DFT results

Task: estimate the r²SCAN result for trigonal ZrHf₂Ba₃O₉ (space group #164) (300 K).
Answer: upper cut-off frequency enclosing 50% of the integrated spectral thermal conductivity κ(ω) 92 cm^-1 and upper cut-off frequency enclosing 90% of the integrated spectral thermal conductivity κ(ω) 291 cm^-1